Computed values

When CsNi(CN)$_2$Cl (I4/mmm, tetragonal) is calculated with HSE, the computed minimum direct energy gap is 4.19 eV.